DFT results

Task: estimate the r²SCAN result for VSn2PtS7Te [Cm] (remark: another spin order may be lower).
Answer: total magnetic moment per formula unit 1.59 μB

Q: What does optB86b-vdW give for Ga1 Ge2 Y2 [Immm, no. 71]?
A: The total spin moment is 0.00 μB per formula unit.

Task: estimate the r2SCAN+rVV10 result for Cs2 Pt1 Te2 [Cmmm, no. 65].
Answer: magnetic moment per formula unit 0.00 μB

Task: estimate the r²SCAN result for CuFe2S3 [Cc].
Answer: magnetic moment 0.00 μB/formula unit